Simulation summary

In2Ca3Si4 (space group C2/m, #12) was studied in DFT-r2SCAN, where its mean Bader charge on calcium atoms equals 1.37 e, its mean Bader charge on indium atoms equals 0.07 e and its mean Bader charge on silicon atoms equals -1.06 e.
A disordered solid solution of Ru0.125Ta2.875N5 (space group Cmcm, #63) was studied in DFT-r2SCAN, where its mixing enthalpy ΔH_mix equals 18.5 meV/atom, its alloy interaction parameter equals 1.233 eV per shared site, its net spin magnetic moment per atom equals 0.05 μB/atom, its crystallographic density Dx equals 9.82 g/cm³ and its V/V_Vegard − 1 equals 0.1 %.
K2Cu4Sc4S9 (space group C2/m) was studied in r2SCAN shifted to the HSE06 gap, where its calculated energy difference ΔE (absorption onset minus band gap) equals 0.53 eV, its direct optical absorption onset E_onset at 10 μm⁻¹ equals 2.90 eV, its α at 589 nm (direct transitions only) equals 0.89 per μm and its photovoltaic efficiency limit of a 0.5 μm film from direct optical transitions equals 13.5 %.
InCu2Pt (space group I-4m2, #119) was studied in DFT-PBEsol, where its resistivity ρ at 300 K equals 7.1 micro-ohm cm.
Within DFT-r2SCAN, Ag4SiP8 (space group I41/a) is found to have an effective mass of conduction electrons within the a–b plane of 0.36 mₑ and an electron effective mass me* along the c direction of 0.40 mₑ.
AgMgF6 (space group P-1) was studied in r2SCAN + spin-orbit coupling, where its magnetic anisotropy constant K equals 0.36 MJ/m³ and its E_MAE equals 0.22 meV per magnetic atom.
Sn4PdNi3La2 (space group P-4m2, #115) was studied in DFT-r2SCAN, where its reflectivity (450 nm) equals 40 %, its reflectivity (550 nm) equals 45 %, its reflectivity (633 nm) equals 50 % and its reflectivity (650 nm) equals 49 %.
Within DFT-r2SCAN, GaMo5Ta6 (space group Immm, #71) is found to have a Ta 5d contribution to N(EF) in states per eV per Ta atom of 0.46, a Mo 4d contribution to N(EF) in states per eV per Mo atom of 0.53, a Ga 4s contribution to N(EF) in states per eV per Ga atom of 0.047 and a Ga 4p contribution to N(EF) in states per eV per Ga atom of 0.24.
Al3Cr2Mo4C3 (space group C2/c, #15) was studied in DFT-r2SCAN, where its magnetic moment equals 0.32 μB/atom.
Ta substituting for W in Sr2CaWN4 (space group Pmn21) (1 in 4) was studied in DFT-r2SCAN, where its ΔE_sub equals 0.66 eV.
Within PET-MAD-S 1.6 (machine-learned potential), Ga4AlP2BiSb2 (space group Cm, #8) is found to have a volume of 25.7 Å³/atom.
Hg2Cd3SeTe4 (space group Imm2, #44) was studied in Stillinger-Weber (force field), where its G_Hill equals 18.72 GPa, its Hill Young's modulus EH equals 49.21 GPa, its Poisson's ratio (Hill) equals 0.315, its longitudinal sound velocity vl (polycrystalline) equals 3.201 km/s, its vt (polycrystal) equals 1.664 km/s and its elastic Debye temperature θD equals 173.5 K.
Within r2SCAN+rVV10, BiCs5O (space group Immm, #71) is found to have a calculated bandgap of 0.45 eV.
Within r2SCAN with HSE06 band edges, Ca-site Li (Li_Ca) in Hf2Al2Ca2O9 (space group Pbcn, #60) (remark: further charges may be stable) is found to have a ZPL position for electron capture by a center of charge 0 of 5.30 eV, a Franck-Condon shift dFC for capture of an electron by a center of charge 0 of 1.41 eV, an average phonon energy for electron capture in charge state 0 of 61 meV, a lower bound on the Huang–Rhys factor S for electron capture in charge state 0 of 23.3, a classical barrier for electron capture by multiphonon emission at a center of charge 0 of 2.69 eV and an Eem (radiative e⁻ capture, initial charge 0) of 3.89 eV.
Within diffusion Monte Carlo on cohesion (with LDA's fixed nodes), K8Sb2Se (space group P3m1, #156) is found to have an atomisation energy per atom calculated with diffusion QMC of 2.03 eV/atom.
Within DFT-HSE06, CsHoCoSe3 (space group Cmcm) (remark: 4f levels left out) is found to have a calculated smallest direct band-gap energy Eg,dir of 2.32 eV.